{"formula": "tetragonal AlBP2", "sg": "P-4m2", "xc": "DFT (PBEsol)", "cell volume [Å³]": 62.73, "number of formula units Z": 1}
{"formula": "PdAg4Zn5", "sg": "P4/mmm", "xc": "r2SCAN meta-GGA", "cell volume [Å³]": 151.9, "number of formula units Z": 1, "volume per atom [Å³]": 15.19}